First-principles data

## TiTa2W2Mo4 (space group C2/m)
r2SCAN results
cell volume: 290.8 Å³
number of atoms in the cell: 18

## Ca$_4$Co$_2$N$_4$NiPt (space group Fmmm)
OFR2 results
unit cell volume: 713.3 Å³
number of atoms in the cell: 48

## Ge$_2$SSnTe$_2$ (space group P$\bar{3}$m1)
PET-MAD-S 1.6 (machine-learned potential) results
unit cell volume: 156.1 Å³
number of atoms in the cell: 6

## YbCN2 (space group Pnma)
r2SCAN results
unit cell volume: 220.0 Å³
number of formula units Z: 4
volume per atom: 13.75 Å³

## strontium tantalum tin oxide (Sr$_2$TaSnO$_6$) (space group P4/mmm)
MACE-MPA-0 (machine-learned potential) results
unit cell volume: 138.8 Å³
number of formula units Z: 1

## gamma-CuTi (space group P4/nmm)
PBE results
volume of the unit cell (Z = 2): 57.81 Å³
volume per atom: 14.45 Å³

## lead tin oxide (PbSnO$_3$) (space group Amm2)
PBE results
volume of the unit cell (Z = 2): 142.4 Å³
volume per atom: 14.24 Å³

## Y2Ag2Cd3 (space group C2/m)
PET-OMat-S (machine-learned potential) results
unit cell volume (14 atoms): 324.4 Å³